Calculated properties

Crystal	Space group	Functional	Result
ordered PtTe1.5Se0.5	C2/m	r2SCAN+rVV10	shear modulus 33.7 GPa; Young's modulus 84.1 GPa; Poisson ratio 0.25; density 9.86 g/cm³; hydrostatic bulk modulus 42.0 GPa; universal anisotropy index 3.1
CoAsO4	C2/m	LDA	volume 10.0 Å³ per atom
C13H9CoNO5	C2/c	r2SCAN+rVV10	volume 10.6 Å³ per atom
HfO2(010) (Pbca)/CaWO4(001) interface	-	r2SCAN+rVV10	work of separation 2.22 J/m²; shortest distance across 2.18 Å; interface dipole 0.96 eV